tetragonal Sr2Ag2SeSF2 [P4mm] | r²SCAN (remark: signs depend on the cell's orientation) | EO coefficient r33 0.35 pm/V | EO coefficient r13 -0.22 pm/V | EO coefficient r51 -0.08 pm/V
orthorhombic AgAlS2 [Pna2_1] | r²SCAN (remark: signs depend on the cell's orientation) | EO coefficient r33 1.63 pm/V | EO coefficient r42 -0.91 pm/V | EO coefficient r23 -0.88 pm/V | EO coefficient r51 -0.86 pm/V | EO coefficient r13 -0.77 pm/V